DFT results

crystal; space group; functional; result
triclinic AuF₆Pt; P1̄, triclinic; r2SCAN meta-GGA; "nearest-neighbour Pt–F distance 1.93 Å; nearest-neighbour Au–F distance 2.13 Å"
Al3(PO4)2F3·7H2O; P-1; r2SCAN+rVV10; "nearest-neighbour H–O distance 0.97 Å; nearest-neighbour P–O distance 1.52 Å; nearest-neighbour H–F distance 1.59 Å; nearest-neighbour Al–F distance 1.82 Å; nearest-neighbour Al–O distance 1.82 Å"
triclinic Br₂Se₂V; P1̄, triclinic; r2SCAN+rVV10; "NN Se–Se separation 2.25 Å; nearest-neighbour V–Se distance 2.57 Å; nearest-neighbour V–Br distance 2.61 Å"
LiUBr4; C2/m; r2SCAN+rVV10; "nearest-neighbour Li–Br distance 2.80 Å; nearest-neighbour U–Br distance 2.85 Å"
monoclinic CdCl₄Sn; P2/m, monoclinic; r2SCAN+rVV10; "nearest-neighbour Cd–Cl distance 2.65 Å; nearest-neighbour Sn–Cl distance 2.84 Å"
hexagonal AlSnSr; P6₃/mmc, hexagonal; r2SCAN meta-GGA; "nearest-neighbour Al–Sn distance 2.77 Å; nearest-neighbour Sr–Al distance 3.18 Å; nearest-neighbour Sr–Sn distance 3.45 Å"
orthorhombic Ag₃In; Pmm2, orthorhombic; r2SCAN meta-GGA; "NN Ag–Ag separation 2.91 Å; nearest-neighbour Ag–In distance 2.93 Å"
C6H14N8O4; P21/c; r2SCAN+rVV10; "nearest-neighbour H–N distance 1.01 Å; nearest-neighbour C–O distance 1.25 Å; nearest-neighbour C–N distance 1.33 Å"
monoclinic Ni₂RhSc₈; C2/m, monoclinic; r2SCAN meta-GGA; "nearest-neighbour Sc–Ni distance 2.49 Å; nearest-neighbour Sc–Rh distance 2.74 Å"
monoclinic NaO₆ReSr₂; P2₁/c, monoclinic; r2SCAN meta-GGA; "nearest-neighbour Re–O distance 1.87 Å; nearest-neighbour Na–O distance 2.28 Å; nearest-neighbour Sr–O distance 2.49 Å"
orthorhombic RbCH₄; Pnma, orthorhombic; r2SCAN+rVV10; "nearest-neighbour C–H distance 1.09 Å; nearest-neighbour Rb–C distance 3.53 Å"
rhombohedral MnNa₄S₈Y₃; R3̄m, rhombohedral; r2SCAN meta-GGA; "nearest-neighbour Mn–S distance 2.58 Å; nearest-neighbour Y–S distance 2.72 Å; nearest-neighbour Na–S distance 2.86 Å"
hexagonal BaGa₄Pt₆; P6̄m2, hexagonal; r2SCAN meta-GGA; "nearest-neighbour Pt–Ga distance 2.55 Å; nearest-neighbour Ba–Ga distance 3.26 Å"
monoclinic DyNa₃Nd₂Se₆; C2/m, monoclinic; r2SCAN+rVV10; "nearest-neighbour Dy–Se distance 2.87 Å; nearest-neighbour Nd–Se distance 2.95 Å; nearest-neighbour Na–Se distance 3.00 Å"
vacancy-ordered double perovskite cesium hexaiodoplatinate(IV); -; r2SCAN+rVV10; "nearest-neighbour Pt–I distance 2.69 Å; nearest-neighbour Cs–I distance 4.01 Å"
rhombohedral CaMg₈Sr₃; R3m, rhombohedral; r2SCAN meta-GGA; "NN Mg–Mg separation 3.16 Å; nearest-neighbour Sr–Mg distance 3.69 Å; nearest-neighbour Ca–Mg distance 3.71 Å"
trigonal AcGaIrO₆; P312, trigonal; r2SCAN meta-GGA; "nearest-neighbour Ir–O distance 1.93 Å; nearest-neighbour Ga–O distance 1.98 Å; nearest-neighbour Ac–O distance 2.52 Å"
tetragonal Mg₂Pd₉Y; P4/mmm, tetragonal; r2SCAN meta-GGA; "nearest-neighbour Mg–Pd distance 2.76 Å; NN Pd–Pd separation 2.76 Å; nearest-neighbour Y–Pd distance 2.84 Å"
orthorhombic In₅Ir₂La; Immm, orthorhombic; r2SCAN meta-GGA; "nearest-neighbour Ir–In distance 2.64 Å; nearest-neighbour La–Ir distance 3.31 Å"
ZrNi5Pt6; Cmmm; r2SCAN meta-GGA; "nearest-neighbour Ni–Pt distance 2.58 Å; NN Ni–Ni separation 2.64 Å; nearest-neighbour Zr–Pt distance 2.72 Å"
monoclinic Ag₂K₃RbSb₂; Pm, monoclinic; r2SCAN+rVV10; "nearest-neighbour Ag–Sb distance 2.69 Å; nearest-neighbour K–Sb distance 3.55 Å; NN K–K separation 3.60 Å; nearest-neighbour Rb–K distance 3.62 Å"
tetragonal As₄CoIr₃La₂; P4̄m2, tetragonal; r2SCAN meta-GGA; "nearest-neighbour Ir–As distance 2.46 Å; nearest-neighbour Co–As distance 2.51 Å; nearest-neighbour La–As distance 3.25 Å"
SrBi2S4; R-3m; r2SCAN+rVV10; "nearest-neighbour Bi–S distance 2.74 Å; nearest-neighbour Sr–S distance 2.95 Å"
triclinic C₁₄H₈N₂O₆U; P1̄, triclinic; r2SCAN+rVV10; "nearest-neighbour H–C distance 1.08 Å; nearest-neighbour C–O distance 1.26 Å; NN N–N separation 1.26 Å; NN C–C separation 1.38 Å; nearest-neighbour U–O distance 1.78 Å"
orthorhombic LiSmSn₂; Cmcm, orthorhombic; r2SCAN meta-GGA; "nearest-neighbour Li–Sn distance 2.48 Å; nearest-neighbour Sm–Sn distance 3.39 Å"
Ti4CoPd; P4/mmm; r2SCAN meta-GGA; "nearest-neighbour Ti–Co distance 2.60 Å; nearest-neighbour Ti–Pd distance 2.73 Å"
rhombohedral Cl₆RhTl₂; R3̄, rhombohedral; r2SCAN+rVV10; "nearest-neighbour Rh–Cl distance 2.32 Å; nearest-neighbour Tl–Cl distance 3.18 Å"
hexagonal Hf₆Sn₂Zn; P6̄2m, hexagonal; r2SCAN meta-GGA; "nearest-neighbour Hf–Zn distance 2.66 Å; nearest-neighbour Hf–Sn distance 2.95 Å"
Na4CrO5; I4; r2SCAN meta-GGA; "nearest-neighbour Cr–O distance 1.66 Å; nearest-neighbour Na–O distance 2.25 Å"
orthorhombic Co₄Hf₃Sc; Pmmm, orthorhombic; r2SCAN meta-GGA; "nearest-neighbour Hf–Co distance 2.69 Å; nearest-neighbour Sc–Co distance 2.74 Å"
orthorhombic F₆FrMo; Immm, orthorhombic; r2SCAN+U; "nearest-neighbour Mo–F distance 1.88 Å; nearest-neighbour Fr–F distance 3.06 Å"
monoclinic CuInSr; P2₁/m, monoclinic; r2SCAN meta-GGA; "NN Cu–Cu separation 2.62 Å; nearest-neighbour Cu–In distance 2.67 Å; nearest-neighbour Sr–Cu distance 2.97 Å"